DFT-r2SCAN predicts that ThSiO4 [I41/amd] has a volume of the unit cell of 323.8 Å³, a number of atoms in the cell of 24 and a volume per atom of 13.49 Å³.
DFT-PBEsol gives Au5Ag [R32] a volume of the unit cell (hexagonal axes, 18 atoms) of 305.3 Å³.
r2SCAN+D4 gives Cl2 O1 Se1 [P21] a volume of the unit cell (8 atoms) of 208.4 Å³.
DFT-PBE predicts that Ba2SnMnO6 [P4/mmm] (remark: not the ground state) has a volume of the unit cell of 133.6 Å³ and a number of formula units Z of 1.
DFT-r2SCAN predicts that Al1 Mn1 Y1 [Imma] has a volume of the unit cell (12 atoms) of 241.8 Å³.
DFT-r2SCAN gives In3 Lu6 N2 P1 [C2/m] a volume of the unit cell (Z = 2) of 499.9 Å³ and a volume per atom of 20.83 Å³.
DFT-r2SCAN gives Sc2 Y1 Zn3 [P4/mmm] a volume of the unit cell (Z = 1) of 118.8 Å³.
HSE12 predicts that Ag3 Cu3 Pt2 [Fmmm] has a volume of the unit cell (Z = 4) of 476.8 Å³.
DFT-r2SCAN predicts that Al5 Mn6 Ti1 [Immm] has a volume of the unit cell (24 atoms) of 341.8 Å³ and a volume per atom of 14.24 Å³.
DFT-r2SCAN predicts that Ag2AuF6 [C2/c] has a volume of the unit cell (Z = 4) of 568.8 Å³.
DFT-PBEsol gives Ni3 P1 Sr4 [Pmm2] a volume of the unit cell (8 atoms) of 198.1 Å³ and a volume per atom of 24.76 Å³.
DFT-r2SCAN gives LiBa3AlSb2Se2 [P2/m] a volume of the unit cell (Z = 2) of 595.6 Å³.
DFT-r2SCAN predicts that Al2 Cu1 N4 P1 [I-42m] has a volume of the unit cell of 158.9 Å³ and a number of formula units Z of 2.
r2SCANh predicts that Bi8 O19 Sr8 [P21/m] has a volume of the unit cell of 1362 Å³ and a number of formula units Z of 2.
MACE-MPA-0 (machine-learned potential) predicts that TiTaSi4 [F222] has a volume of the unit cell (Z = 4) of 344.7 Å³ and a volume per atom of 14.36 Å³.
WC gives strontium oxide [P63/mmc] a volume of the unit cell of 65.96 Å³ and a number of atoms in the cell of 4.